formula, space group, functional, result
Dy₃Sc₂Ga₃O₁₂, I4₁/acd, r2SCAN, unit cell volume (Z = 8) 1941 Å³
SrCuSb, F4̄3m, PBE, volume of the conventional unit cell (Z = 4) 317.1 Å³